Calculated properties

Task: estimate the r²SCAN+rVV10 result for Mg(0001) on HfO2(−111) (baddeleyite structure) (remark: this method failed its lab check).
Answer: interfacial work of separation 1.02 J m⁻², Wad (capped at 2γ_metal) 1.02 J m⁻² and contact angle 57 degrees

Task: estimate the r2SCAN result for KNaLiAs (space group R3m).
Answer: ΔHf -0.58 eV per atom

Task: estimate the r2SCAN result for Na2LiAuSe2 (space group Ibam).
Answer: E above hull 24 meV per atom, atomization energy per atom 3.07 eV per atom, crystal density 4.80 g cm⁻³ and E_form (SOC) -1.026 eV per atom

Q: What does r2SCAN give for Ca2YSnN (space group P4/mmm)?
A: The ωp is 1.12 eV, the Fermi velocity vF (rms) is 5.84 ×10⁵ m/s, the figure of merit ρ0λ is 239 ×10⁻¹⁶ Ω m², the ħω_p,min is 1.04 eV, the highest plasma frequency ωp in any direction is 1.16 eV and the electrical resistivity times electron mean free path (ρ·λ) for transport along the best axis is 220 ×10⁻¹⁶ Ω m².